DFT results

- 2H-MoSe2: r2SCAN + spin-orbit coupling (remark: The undoped crystal's own electrons and holes change the coefficient by 10 μV/K or more up to 10¹⁸ per cm³ at 900 K, and the second set's often at heavier doping and lower temperature too. Those values hang on the gap, and on giving electrons and holes the same relaxation time. r2SCAN usually makes a gap too narrow. HSE06 gives these bands a gap of 1.46 eV) intrinsic a-axis conductivity per unit relaxation time (σa/τ) at T = 600 K 0.00033 ×10¹⁸ per Ω m s, intrinsic a-axis conductivity per unit relaxation time (σa/τ) at T = 900 K 0.020 ×10¹⁸ per Ω m s, intrinsic c-axis conductivity per unit relaxation time (σc/τ) at T = 600 K 0.00032 ×10¹⁸ per Ω m s, intrinsic c-axis conductivity per unit relaxation time (σc/τ) at T = 900 K 0.018 ×10¹⁸ per Ω m s
- ZnInGaTe4 (space group I-4): r2SCAN + spin-orbit coupling thermopower of the undoped material at 600 K assuming DOS-proportional scattering -152 μV/K, thermopower of the undoped material at 900 K assuming DOS-proportional scattering -166 μV/K
- SrZnO2 (space group P3_121): r2SCAN B0 102 GPa
- SrCaLi (space group P4/nmm): HSE06 min. optical phonon freq. at Γ (imag. as negative) 62.09 cm^-1
- tetragonal ZnSnAs2(110)/cubic CdS(110): r2SCAN+rVV10 separation work 1.30 J m⁻², shortest interfacial contact distance 2.35 Å, interfacial dipole -0.13 eV
- La2AgAu4Al3 (space group P-4m2): r2SCAN shear modulus G 20.3 GPa, E-modulus 56.9 GPa, Poisson's coefficient ν 0.40, density 9.77 g/cm^3, bulk modulus B 97.5 GPa, universal elastic anisotropy index 0.40
- HoMn2 (space group P6_3/mmc): r2SCAN net moment of the non-4f electrons 0.00 μB per formula unit
- K3Tl3MnBr8 (space group R-3m): r2SCAN+U+rVV10 first-neighbor distance r(Mn–Br) 2.74 Å, first-neighbor distance r(K–Br) 3.21 Å, first-neighbor distance r(Tl–Br) 3.29 Å